Simulation summary

Within PET-OMat-S (machine-learned potential), Ta2Ru3VN6 (tantalum ruthenium vanadium nitride) [P-6m2] is found to have a unit cell volume (12 atoms) of 125.1 Å³.
Cu2Ge2AsP3 [Pmn21] was studied in r²SCAN, where its unit cell volume equals 305.4 Å³ and its number of formula units Z equals 2.
ordered WSe0.5S1.5 [Pbcm] was studied in r2SCAN+rVV10, where its unit cell volume (24 atoms) equals 451.0 Å³ and its volume per atom equals 18.79 Å³.
Within TPSS, Sn2SiGe3 [P3m1] is found to have a unit cell volume (6 atoms) of 161.8 Å³.
K2ScUSe4 (potassium scandium uranium selenide) [P2/m] was studied in r2SCAN+rVV10, where its unit cell volume equals 224.3 Å³ and its number of atoms in the cell equals 8.
MgTiCu2 [Fm-3m] was studied in PET-OMAD-S (machine-learned potential), where its unit cell volume equals 226.4 Å³, its number of formula units Z equals 4 and its volume per atom equals 14.15 Å³.
CaMg5ZnCu intermetallic [C2] was studied in r²SCAN, where its unit cell volume equals 352.9 Å³ and its number of formula units Z equals 2.
Within PBE, Ta2Mo8Ge3Si3 [C2] is found to have a unit cell volume of 486.0 Å³, a number of atoms in the cell of 32 and a volume per atom of 15.19 Å³.
Within RPBE, Ru4GeSi3 [R3] is found to have a unit cell volume (hexagonal axes) of 332.3 Å³ and a number of formula units Z of 3.
Within r2SCAN+U, pyrochlore Mn2Sc2O7 is found to have a unit cell volume (88 atoms) of 881.8 Å³.
FrRuF6 (francium ruthenium fluoride) [R-3m] was studied in PBEsol, where its unit cell volume (hexagonal axes, Z = 3) equals 466.0 Å³.
Within r2SCAN+rVV10, HIO3 [P212121] is found to have a unit cell volume of 239.0 Å³ and a number of atoms in the cell of 20.